Computed values

Crystal  Space group  observed  Theory  Result
FeIr  R-3m  -  r2SCAN meta-GGA  energy above the ground-state hull 80 meV per atom; E_coh per atom 6.02 eV per atom; DOS(EF) 0.72 per eV per atom; γ_band 3.40 mJ/(mol K²); density 15.48 g/cm³; formation energy with SOC -0.124 eV per atom
CoAl5  I4/mcm  -  r2SCAN meta-GGA  energy above the ground-state hull 30 meV per atom; E_coh per atom 4.01 eV per atom; DOS(EF) 0.25 per eV per atom; γ_band 3.54 mJ/(mol K²); density 3.51 g/cm³
Sr3Sn4  Immm  -  r2SCAN meta-GGA  energy above the ground-state hull 64 meV per atom; E_coh per atom 3.28 eV per atom; DOS(EF) 0.42 per eV per atom; γ_band 6.93 mJ/(mol K²); density 5.09 g/cm³; formation energy with SOC -0.651 eV per atom
TiS  Pnma  TiS (hexagonal, P63/mmc): density = 4.46 g/cm³ (theoretical density)  r2SCAN meta-GGA  energy above the ground-state hull 59 meV per atom; E_coh per atom 5.41 eV per atom; DOS(EF) 0.44 per eV per atom; γ_band 2.06 mJ/(mol K²); density 4.37 g/cm³
ScHf4TaGe4  P4/m  -  r2SCAN meta-GGA  energy above the ground-state hull 39 meV per atom; E_coh per atom 6.01 eV per atom; DOS(EF) 0.58 per eV per atom; γ_band 13.7 mJ/(mol K²); density 11.08 g/cm³; formation energy with SOC -0.722 eV per atom
CaPtSi  P21/c  -  r2SCAN meta-GGA  energy above the ground-state hull 23 meV per atom; E_coh per atom 5.19 eV per atom; DOS(EF) 0.21 per eV per atom; γ_band 1.47 mJ/(mol K²); density 7.33 g/cm³; formation energy with SOC -1.029 eV per atom
Ni7AlSn2As2  I4/mmm  -  r2SCAN meta-GGA  energy above the ground-state hull 76 meV per atom; E_coh per atom 4.29 eV per atom; DOS(EF) 0.39 per eV per atom; γ_band 10.9 mJ/(mol K²); density 7.58 g/cm³; formation energy with SOC -0.257 eV per atom
VCr5Mn6  Cmmm  -  r2SCAN meta-GGA  energy above the ground-state hull 2 meV per atom; E_coh per atom 3.50 eV per atom; DOS(EF) 0.52 per eV per atom; γ_band 14.6 mJ/(mol K²); density 6.32 g/cm³
YCu3  Pmmn  -  r2SCAN meta-GGA  energy above the ground-state hull 49 meV per atom; E_coh per atom 4.12 eV per atom; DOS(EF) 0.61 per eV per atom; γ_band 5.76 mJ/(mol K²); density 7.03 g/cm³
Cu4Au3Ga2  C2/m  -  r2SCAN meta-GGA  energy above the ground-state hull 55 meV per atom; E_coh per atom 3.57 eV per atom; DOS(EF) 0.26 per eV per atom; γ_band 5.58 mJ/(mol K²); density 12.68 g/cm³; formation energy with SOC -0.073 eV per atom
Ra5SiI5  C2/m  -  r2SCAN+rVV10  energy above the ground-state hull 47 meV per atom; E_coh per atom 3.32 eV per atom; DOS(EF) 0.38 per eV per atom; γ_band 9.8 mJ/(mol K²); density 5.43 g/cm³; formation energy with SOC -1.453 eV per atom
Mg14NbZn  Amm2  -  r2SCAN meta-GGA  energy above the ground-state hull 88 meV per atom; E_coh per atom 1.93 eV per atom; DOS(EF) 0.39 per eV per atom; γ_band 14.6 mJ/(mol K²); density 2.43 g/cm³
TaPd3Au2  Cmmm  -  r2SCAN meta-GGA  energy above the ground-state hull 36 meV per atom; E_coh per atom 4.81 eV per atom; DOS(EF) 0.34 per eV per atom; γ_band 4.74 mJ/(mol K²); density 15.5 g/cm³; formation energy with SOC -0.314 eV per atom
SrLa4Pt4  I4/m  -  r2SCAN meta-GGA  energy above the ground-state hull 31 meV per atom; E_coh per atom 5.57 eV per atom; DOS(EF) 0.65 per eV per atom; γ_band 13.77 mJ/(mol K²); density 8.53 g/cm³; formation energy with SOC -1.055 eV per atom
La2Cu2Zn3  C2/m  -  r2SCAN meta-GGA  energy above the ground-state hull 36 meV per atom; E_coh per atom 3.15 eV per atom; DOS(EF) 0.63 per eV per atom; γ_band 10.36 mJ/(mol K²); density 7.21 g/cm³
ZrTiAg  P4/nmm  -  r2SCAN meta-GGA  energy above the ground-state hull 32 meV per atom; E_coh per atom 4.46 eV per atom; DOS(EF) 0.64 per eV per atom; γ_band 4.56 mJ/(mol K²); density 7.13 g/cm³
Pd2Be  I4/mmm  -  r2SCAN meta-GGA  energy above the ground-state hull 0.0 meV per atom; E_coh per atom 4.50 eV per atom; DOS(EF) 0.30 per eV per atom; γ_band 2.13 mJ/(mol K²); density 9.92 g/cm³
MgIrZn  Imma  -  r2SCAN meta-GGA  energy above the ground-state hull 0.0 meV per atom; E_coh per atom 3.82 eV per atom; DOS(EF) 0.44 per eV per atom; γ_band 3.12 mJ/(mol K²); density 9.96 g/cm³; formation energy with SOC -0.383 eV per atom
La3Pt8Ga3  C2/m  -  r2SCAN meta-GGA  energy above the ground-state hull 0.0 meV per atom; E_coh per atom 5.76 eV per atom; DOS(EF) 0.32 per eV per atom; γ_band 10.5 mJ/(mol K²); density 13.26 g/cm³; formation energy with SOC -1.027 eV per atom
Hf4IrAs  P4/mcc  -  r2SCAN meta-GGA  energy above the ground-state hull 72 meV per atom; E_coh per atom 6.69 eV per atom; DOS(EF) 0.75 per eV per atom; γ_band 10.68 mJ/(mol K²); density 13.94 g/cm³; formation energy with SOC -0.795 eV per atom
KTlAgCl4  Cmcm  -  r2SCAN+rVV10  energy above the ground-state hull 67 meV per atom; E_coh per atom 2.93 eV per atom; DOS(EF) 0.36 per eV per atom; γ_band 5.88 mJ/(mol K²); density 4.24 g/cm³; formation energy with SOC -1.237 eV per atom
Ni2AuSi4  R-3m  -  r2SCAN meta-GGA  energy above the ground-state hull 2 meV per atom; E_coh per atom 4.80 eV per atom; DOS(EF) 0.20 per eV per atom; γ_band 3.22 mJ/(mol K²); density 7.23 g/cm³; formation energy with SOC -0.324 eV per atom
VCrP  P-62m  -  r2SCAN meta-GGA  energy above the ground-state hull 17 meV per atom; E_coh per atom 4.48 eV per atom; DOS(EF) 0.72 per eV per atom; γ_band 5.10 mJ/(mol K²); density 6.28 g/cm³
Mg2CuGa3  Pmm2  -  r2SCAN meta-GGA  energy above the ground-state hull 56 meV per atom; E_coh per atom 2.77 eV per atom; DOS(EF) 0.29 per eV per atom; γ_band 4.14 mJ/(mol K²); density 5.19 g/cm³
Sr2PdZn4Si3  P-4m2  -  r2SCAN meta-GGA  energy above the ground-state hull 70 meV per atom; E_coh per atom 3.16 eV per atom; DOS(EF) 0.34 per eV per atom; γ_band 8.1 mJ/(mol K²); density 5.47 g/cm³
HfZrAg  I4mm  -  r2SCAN meta-GGA  energy above the ground-state hull 0.0 meV per atom; E_coh per atom 5.08 eV per atom; DOS(EF) 0.42 per eV per atom; γ_band 2.97 mJ/(mol K²); density 10.01 g/cm³; formation energy with SOC -0.105 eV per atom
Nb2VIr  P42/mmc  -  r2SCAN meta-GGA  energy above the ground-state hull 76 meV per atom; E_coh per atom 6.60 eV per atom; DOS(EF) 0.68 per eV per atom; γ_band 6.40 mJ/(mol K²); density 11.13 g/cm³; formation energy with SOC -0.447 eV per atom
YAu3Zn9  C2/m  -  r2SCAN meta-GGA  energy above the ground-state hull 61 meV per atom; E_coh per atom 2.39 eV per atom; DOS(EF) 0.35 per eV per atom; γ_band 10.9 mJ/(mol K²); density 9.92 g/cm³; formation energy with SOC -0.274 eV per atom
V3Cr3Si2  R32  -  r2SCAN meta-GGA  energy above the ground-state hull 5 meV per atom; E_coh per atom 4.62 eV per atom; DOS(EF) 0.43 per eV per atom; γ_band 8.00 mJ/(mol K²); density 6.35 g/cm³
Y4CuS3  Cmmm  -  r2SCAN meta-GGA  energy above the ground-state hull 35 meV per atom; E_coh per atom 5.40 eV per atom; DOS(EF) 0.63 per eV per atom; γ_band 11.84 mJ/(mol K²); density 4.93 g/cm³
Ca2TiPt3Si4  P-4m2  -  r2SCAN meta-GGA  energy above the ground-state hull 49 meV per atom; E_coh per atom 5.40 eV per atom; DOS(EF) 0.39 per eV per atom; γ_band 9.2 mJ/(mol K²); density 7.72 g/cm³; formation energy with SOC -0.936 eV per atom
HoMg2  P63/mmc  -  r2SCAN meta-GGA  energy above the ground-state hull 0.0 meV per atom; DOS(EF) 0.88 per eV per atom; γ_band 6.24 mJ/(mol K²); density 4.63 g/cm³